{"compound": "Y₄Sb₂AsS", "space_group": "P2/m, no. 10", "method": "r2SCAN+rVV10", "plasma frequency [eV]": 3.66, "RMS Fermi velocity [×10⁵ m/s]": 7.53, "ρ·λ [×10⁻¹⁶ Ω m²]": 27.8, "minimum plasma energy ħω_p [eV]": 3.55, "ωp,max [eV]": 3.74, "product of resistivity and electron mean free path along the most favourable axis [×10⁻¹⁶ Ω m²]": 26.6}
{"compound": "YMg2Zn10", "space_group": "Fmmm", "method": "DFT-r2SCAN", "plasma frequency [eV]": 5.14, "RMS Fermi velocity [×10⁵ m/s]": 8.70, "ρ·λ [×10⁻¹⁶ Ω m²]": 17.4, "minimum plasma energy ħω_p [eV]": 4.47, "ωp,max [eV]": 6.14, "product of resistivity and electron mean free path along the most favourable axis [×10⁻¹⁶ Ω m²]": 12.8}
{"compound": "Bi₄Ag₃MgSr₂", "space_group": "P-4m2, no. 115", "method": "r2SCAN+rVV10", "plasma frequency [eV]": 3.98, "RMS Fermi velocity [×10⁵ m/s]": 11.2, "ρ·λ [×10⁻¹⁶ Ω m²]": 38.7, "minimum plasma energy ħω_p [eV]": 0.83, "ωp,max [eV]": 4.84, "product of resistivity and electron mean free path along the most favourable axis [×10⁻¹⁶ Ω m²]": 26.5}
{"compound": "Al₂Ca₃Si₂", "space_group": "Immm, no. 71", "method": "DFT-r2SCAN", "plasma frequency [eV]": 2.62, "RMS Fermi velocity [×10⁵ m/s]": 5.17, "ρ·λ [×10⁻¹⁶ Ω m²]": 37.6, "minimum plasma energy ħω_p [eV]": 0.96, "ωp,max [eV]": 3.22, "product of resistivity and electron mean free path along the most favourable axis [×10⁻¹⁶ Ω m²]": 22.7}
{"compound": "La₃Ge₄", "space_group": "Cmcm, no. 63", "method": "DFT-r2SCAN", "plasma frequency [eV]": 2.21, "RMS Fermi velocity [×10⁵ m/s]": 3.39, "ρ·λ [×10⁻¹⁶ Ω m²]": 37.2, "minimum plasma energy ħω_p [eV]": 1.65, "ωp,max [eV]": 2.51, "product of resistivity and electron mean free path along the most favourable axis [×10⁻¹⁶ Ω m²]": 28.3}
{"compound": "SrBa₂Ge₆", "space_group": "Immm, no. 71", "method": "DFT-r2SCAN", "plasma frequency [eV]": 2.50, "RMS Fermi velocity [×10⁵ m/s]": 5.01, "ρ·λ [×10⁻¹⁶ Ω m²]": 43.1, "minimum plasma energy ħω_p [eV]": 0.83, "ωp,max [eV]": 3.34, "product of resistivity and electron mean free path along the most favourable axis [×10⁻¹⁶ Ω m²]": 23.3}
{"compound": "ScSn", "space_group": "I41/amd", "method": "DFT-r2SCAN", "plasma frequency [eV]": 3.11, "RMS Fermi velocity [×10⁵ m/s]": 5.63, "ρ·λ [×10⁻¹⁶ Ω m²]": 29.4, "minimum plasma energy ħω_p [eV]": 2.76, "ωp,max [eV]": 3.28, "product of resistivity and electron mean free path along the most favourable axis [×10⁻¹⁶ Ω m²]": 26.7}
{"compound": "AlSr₄Sb₄", "space_group": "P4₂/nmc, no. 137", "method": "r2SCAN+rVV10", "plasma frequency [eV]": 1.72, "RMS Fermi velocity [×10⁵ m/s]": 2.69, "ρ·λ [×10⁻¹⁶ Ω m²]": 48.9, "minimum plasma energy ħω_p [eV]": 1.63, "ωp,max [eV]": 1.76, "product of resistivity and electron mean free path along the most favourable axis [×10⁻¹⁶ Ω m²]": 46.4}
{"compound": "Ti6In2P", "space_group": "P-62m", "method": "DFT-r2SCAN", "plasma frequency [eV]": 1.97, "RMS Fermi velocity [×10⁵ m/s]": 2.14, "ρ·λ [×10⁻¹⁶ Ω m²]": 28.9, "minimum plasma energy ħω_p [eV]": 1.61, "ωp,max [eV]": 2.55, "product of resistivity and electron mean free path along the most favourable axis [×10⁻¹⁶ Ω m²]": 18.7}
{"compound": "RuMoTaTi", "space_group": "P4mm, no. 99", "method": "DFT-r2SCAN", "plasma frequency [eV]": 5.37, "RMS Fermi velocity [×10⁵ m/s]": 4.71, "ρ·λ [×10⁻¹⁶ Ω m²]": 9.27, "minimum plasma energy ħω_p [eV]": 4.88, "ωp,max [eV]": 5.60, "product of resistivity and electron mean free path along the most favourable axis [×10⁻¹⁶ Ω m²]": 8.56}
{"compound": "FeCuSe₄", "space_group": "P2₁/c, no. 14", "method": "DFT-r2SCAN", "plasma frequency [eV]": 2.30, "RMS Fermi velocity [×10⁵ m/s]": 2.85, "ρ·λ [×10⁻¹⁶ Ω m²]": 29.1, "minimum plasma energy ħω_p [eV]": 2.09, "ωp,max [eV]": 2.43, "product of resistivity and electron mean free path along the most favourable axis [×10⁻¹⁶ Ω m²]": 26.1}
{"compound": "ZnRh₄La₂P₃", "space_group": "P-4m2, no. 115", "method": "DFT-r2SCAN", "plasma frequency [eV]": 3.12, "RMS Fermi velocity [×10⁵ m/s]": 3.62, "ρ·λ [×10⁻¹⁶ Ω m²]": 20.1, "minimum plasma energy ħω_p [eV]": 1.80, "ωp,max [eV]": 3.60, "product of resistivity and electron mean free path along the most favourable axis [×10⁻¹⁶ Ω m²]": 15.3}
{"compound": "Ta₆AlC₃S₆", "space_group": "C2/m, no. 12", "method": "DFT-r2SCAN", "plasma frequency [eV]": 3.77, "RMS Fermi velocity [×10⁵ m/s]": 5.83, "ρ·λ [×10⁻¹⁶ Ω m²]": 21.9, "minimum plasma energy ħω_p [eV]": 1.88, "ωp,max [eV]": 4.56, "product of resistivity and electron mean free path along the most favourable axis [×10⁻¹⁶ Ω m²]": 15.2}
{"compound": "RhSi4", "space_group": "P3121", "method": "DFT-r2SCAN", "plasma frequency [eV]": 2.25, "RMS Fermi velocity [×10⁵ m/s]": 2.98, "ρ·λ [×10⁻¹⁶ Ω m²]": 32.5, "minimum plasma energy ħω_p [eV]": 2.22, "ωp,max [eV]": 2.30, "product of resistivity and electron mean free path along the most favourable axis [×10⁻¹⁶ Ω m²]": 32.4}
{"compound": "NiPdSi", "space_group": "P-62m", "method": "DFT-r2SCAN", "plasma frequency [eV]": 3.73, "RMS Fermi velocity [×10⁵ m/s]": 5.35, "ρ·λ [×10⁻¹⁶ Ω m²]": 19.4, "minimum plasma energy ħω_p [eV]": 3.58, "ωp,max [eV]": 4.01, "product of resistivity and electron mean free path along the most favourable axis [×10⁻¹⁶ Ω m²]": 16.0}
{"compound": "MnSe2", "space_group": "Cmce", "method": "r2SCAN+rVV10", "plasma frequency [eV]": 2.02, "RMS Fermi velocity [×10⁵ m/s]": 3.57, "ρ·λ [×10⁻¹⁶ Ω m²]": 45.4, "minimum plasma energy ħω_p [eV]": 1.84, "ωp,max [eV]": 2.23, "product of resistivity and electron mean free path along the most favourable axis [×10⁻¹⁶ Ω m²]": 37.4}
{"compound": "In₂AuTe", "space_group": "R-3m, no. 166", "method": "r2SCAN+rVV10", "plasma frequency [eV]": 6.07, "RMS Fermi velocity [×10⁵ m/s]": 9.68, "ρ·λ [×10⁻¹⁶ Ω m²]": 13.8, "minimum plasma energy ħω_p [eV]": 5.79, "ωp,max [eV]": 6.20, "product of resistivity and electron mean free path along the most favourable axis [×10⁻¹⁶ Ω m²]": 13.4}
{"compound": "Ga₃Zn₃CuPd₂", "space_group": "P-62m, no. 189", "method": "DFT-r2SCAN", "plasma frequency [eV]": 5.87, "RMS Fermi velocity [×10⁵ m/s]": 9.18, "ρ·λ [×10⁻¹⁶ Ω m²]": 15.1, "minimum plasma energy ħω_p [eV]": 5.02, "ωp,max [eV]": 6.25, "product of resistivity and electron mean free path along the most favourable axis [×10⁻¹⁶ Ω m²]": 14.0}
{"compound": "Bi₄Rh₃Ca₂", "space_group": "Fmmm, no. 69", "method": "DFT-r2SCAN", "plasma frequency [eV]": 2.01, "RMS Fermi velocity [×10⁵ m/s]": 3.19, "ρ·λ [×10⁻¹⁶ Ω m²]": 42.2, "minimum plasma energy ħω_p [eV]": 1.45, "ωp,max [eV]": 2.46, "product of resistivity and electron mean free path along the most favourable axis [×10⁻¹⁶ Ω m²]": 27.6}
{"compound": "Ba2Pd2Ga", "space_group": "Fdd2", "method": "DFT-r2SCAN", "plasma frequency [eV]": 2.27, "RMS Fermi velocity [×10⁵ m/s]": 2.87, "ρ·λ [×10⁻¹⁶ Ω m²]": 30.1, "minimum plasma energy ħω_p [eV]": 1.90, "ωp,max [eV]": 2.48, "product of resistivity and electron mean free path along the most favourable axis [×10⁻¹⁶ Ω m²]": 25.2}
{"compound": "BiFe₂Sc₆", "space_group": "Immm, no. 71", "method": "DFT-r2SCAN", "plasma frequency [eV]": 1.68, "RMS Fermi velocity [×10⁵ m/s]": 1.91, "ρ·λ [×10⁻¹⁶ Ω m²]": 36.8, "minimum plasma energy ħω_p [eV]": 1.28, "ωp,max [eV]": 2.07, "product of resistivity and electron mean free path along the most favourable axis [×10⁻¹⁶ Ω m²]": 23.9}
{"compound": "AlCaLiSi₂", "space_group": "I-4m2, no. 119", "method": "DFT-r2SCAN", "plasma frequency [eV]": 2.97, "RMS Fermi velocity [×10⁵ m/s]": 5.04, "ρ·λ [×10⁻¹⁶ Ω m²]": 30.6, "minimum plasma energy ħω_p [eV]": 2.94, "ωp,max [eV]": 3.04, "product of resistivity and electron mean free path along the most favourable axis [×10⁻¹⁶ Ω m²]": 30.0}
{"compound": "AgI₂Br₄", "space_group": "P1, no. 1", "method": "r2SCAN+rVV10", "plasma frequency [eV]": 1.99, "RMS Fermi velocity [×10⁵ m/s]": 4.30, "ρ·λ [×10⁻¹⁶ Ω m²]": 55.3, "minimum plasma energy ħω_p [eV]": 0.37, "ωp,max [eV]": 3.20, "product of resistivity and electron mean free path along the most favourable axis [×10⁻¹⁶ Ω m²]": 21.8}
{"compound": "CdZr₂", "space_group": "I4/mmm, no. 139", "method": "DFT-r2SCAN", "plasma frequency [eV]": 4.15, "RMS Fermi velocity [×10⁵ m/s]": 4.11, "ρ·λ [×10⁻¹⁶ Ω m²]": 13.2, "minimum plasma energy ħω_p [eV]": 3.93, "ωp,max [eV]": 4.26, "product of resistivity and electron mean free path along the most favourable axis [×10⁻¹⁶ Ω m²]": 11.6}